First-principles data

A 2D form of WSeTe (two monolayers stacked with a 180° twist, tellurium over hollow sites) was studied in PBE+D3(BJ) (remark: doubtful), where its VBM depth below vacuum equals 5.25 eV.
HfSiC2 (No. 115) was studied in PET-OMat-S+D3(BJ) (machine-learned potential), where its minimum optical phonon frequency ω_min at the Γ point (imaginary modes negative) equals 194.4 1/cm.
Within rev-vdW-DF2, antiperovskite Ti3AlC is found to have a mean atomic volume of 14.4 Å³/atom.
PdTa2S6 (palladium tantalum sulfide) (No. 12) was studied in r2SCAN+rVV10, where its total magnetic moment per atom equals 0.00 μB per atom.
Within PBE+D3(BJ), a 2D form of PdZrWS6 (palladium zirconium tungsten sulfide) (No. 8) (1-layer slab) is found to have a cleavage energy of 0.56 J/m^2.
cesium metaphosphate (No. 62) was studied in r2SCAN+rVV10, where its calculated smallest direct gap equals 5.70 eV.
cation-ordered wurtzite Zn3WN4 was studied in r²SCAN, where its average electron effective mass equals 1.20 m₀.
the Sc-Be-Zn compound Sc2BeZn (No. 225) was studied in linear response in r2SCAN, where its electron-phonon coupling constant λ equals 0.38.
MoGeSi (No. 107) (biaxially strained by +0.8% in the (001) plane) was studied in PBEsol, where its strain perpendicular to the (001) plane equals -0.325 %.
Within r²SCAN, Cs2CoF4 (cesium cobalt fluoride) (No. 139) is found to have a mass density of 3.84 g/cm^3, a decomposition energy (negative if stable) of 110 meV atom⁻¹ and a cohesive energy of the solid of 3.95 eV per atom.
Within rev-vdW-DF2, a sheet of PbSe (Cmcm) (1 layer) is found to have a calculated minimum direct band gap of 1.348 eV. In experiments on bulk PbSe (rocksalt, Fm-3m), the smallest direct gap is 0.29 eV (300 K).
Within PBEsol, the Li-Ca-Al compound LiCa2Al (No. 123) is found to have a total magnetic moment per atom of 0.00 μB per atom.
Within r2SCAN+rVV10, TiTaS4 (C2/m) is found to have an interlayer sliding barrier of 2.76 meV Å⁻².
the Ir-Cu-Ga compound IrCuGa2 (No. 123) (lattice fixed to that of IrCuAl2) was studied in optB88-vdW, where its DOS within ~0.2 eV of EF equals 0.339 states/eV per atom and its average Fermi velocity equals 5.251 10⁵ m/s.
Within PBEsol, Na2HCl (P4/mmm) is found to have a mean atomic volume of 19.3 Å³/atom.
Within r²SCAN, lithium orthoniobate (No. 215) is found to have a high-frequency dielectric constant of 3.01, a frequency of the lowest-lying optic mode at the zone centre of 245 1/cm and a highest optical phonon frequency for q → 0 including the nonanalytic term of 837 1/cm.